DFT results

- Pnma SrNbO3(010) on Pnma SrRuO3(010): r2SCAN+rVV10 work of separation (WoS) 3.97 J/m2, minimum interfacial distance 2.10 Å, contact potential difference Φ(SrNbO<sub>3</sub>) − Φ(SrRuO<sub>3</sub>) -2.34 eV
- Co(0001) on TiO2-ended SrTiO3(001) (cubic perovskite structure): r2SCAN+rVV10 (remark: this method failed a lab check: a work of adhesion's change between two substrates) interfacial cleavage energy 1.42 J/m2, adhesion work (no more than twice the surface energy of the metal) 1.42 J/m2, Young contact angle θ<sub>Y</sub> 116 °
- Cu(111) (Fm-3m)/SrMg<sub>2</sub>Sb<sub>2</sub>(10-11) (P-3m1): r2SCAN+rVV10 (remark: this method failed a lab check: work of separation) work of separation (WoS) 1.29 J/m2
- P63/mmc BaAgSb(0001) on P63/mmc WSe2(0001): r2SCAN+rVV10 work of separation (WoS) 0.433 J/m2, minimum interfacial distance 3.27 Å, interface dipole barrier -2.27 eV